Ca3BN2I3 (space group R32)
functional: r2SCAN+rVV10
shear modulus: 14.4 GPa
Young's modulus: 36.5 GPa
Poisson ratio: 0.27
density: 3.65 g/cm³
hydrostatic bulk modulus: 25.9 GPa
universal anisotropy index: 0.43